Calculated properties

mBEEF gives manganese aluminum (MnAl) in #123 (remark: doubtful) a volume of the conventional unit cell of 27.80 Å³ and a number of formula units Z of 1.
r2SCAN gives K₃MnO₈Tl₃ in #166 a volume of the conventional unit cell (hexagonal axes) of 705.6 Å³ and a number of formula units Z of 3.
PBEsol predicts that Fe₂GaZr in #225 has a volume of the conventional unit cell (Z = 4) of 212.4 Å³.
r2SCAN gives La₃Rh₇Sb₄ in #12 a volume of the conventional unit cell of 568.4 Å³ and a number of formula units Z of 2.
MACE-MPA-0 (machine-learned potential) gives SrMgS2 in Pmmn a volume of the conventional unit cell of 188.7 Å³ and a number of atoms in the cell of 8.
r2SCAN gives BeN₃SiY in #9 a volume of the conventional unit cell of 273.4 Å³, a number of formula units Z of 4 and a volume per atom of 11.39 Å³.
r2SCAN+D3(BJ) gives InLaSSe in #6 a volume of the conventional unit cell (Z = 1) of 100.7 Å³ and a volume per atom of 25.18 Å³.
N12 predicts that Be₄OSe₃ in #215 has a volume of the conventional unit cell of 108.4 Å³ and a number of formula units Z of 1.
GFN1-xTB (tight binding) predicts that GaInP₂ in #26 has a volume of the conventional unit cell of 192.5 Å³ and a number of formula units Z of 2.
PBEsol predicts that V3CP in Cmcm has a volume of the conventional unit cell (Z = 4) of 219.6 Å³.
PBEsol predicts that Ag₂CaS₂ in #164 has a volume of the conventional unit cell (5 atoms) of 99.07 Å³.
PET-OMat-S (machine-learned potential) predicts that CuNiSc in #107 has a volume of the conventional unit cell (6 atoms) of 87.16 Å³.